DFT results

Experiment gives Li2TiO3 (C2/c) a heat capacity of 109.9 J/(mol K) (298.15 K).
Q: What does r2SCAN, harmonic, at constant volume give for lithium metatitanate (Li₂TiO₃) (Imm2)?
A: The harmonic vibrational heat capacity at 298 K calculated with r2SCAN is 109.8 J/(mol K).

Task: estimate the r2SCAN, harmonic, at constant volume result for BeCuSi (F-43m).
Answer: harmonic vibrational heat capacity at 298 K calculated with r2SCAN 63.6 J/(mol K)

Task: estimate the r2SCAN, harmonic, at constant volume result for AIS (AgInS₂) (R-3m) (element: Ag).
Answer: harmonic vibrational heat capacity at 298 K calculated with r2SCAN 94.8 J/(mol K)

Q: What does r2SCAN, harmonic, at constant volume give for BeB₂O₄ (Cc)?
A: The harmonic vibrational heat capacity at 298 K calculated with r2SCAN is 79.1 J/(mol K).

Q: What does r2SCAN, harmonic, at constant volume give for CaTa4O11 (P6322) (at: M)?
A: The harmonic vibrational heat capacity at 298 K calculated with r2SCAN is 299 J/(mol K).

Task: estimate the r2SCAN, harmonic, at constant volume result for TaZrLaO₆ (P321).
Answer: harmonic vibrational heat capacity at 298 K calculated with r2SCAN 174.6 J/(mol K)

Task: estimate the r2SCAN, harmonic, at constant volume result for TlPdRbP₂ (Cmcm) (element: Rb).
Answer: harmonic vibrational heat capacity at 298 K calculated with r2SCAN 117.5 J/(mol K)

Task: estimate the r2SCAN, harmonic, at constant volume result for CaN8 (Im-3m).
Answer: harmonic vibrational heat capacity at 298 K calculated with r2SCAN 171.9 J/(mol K)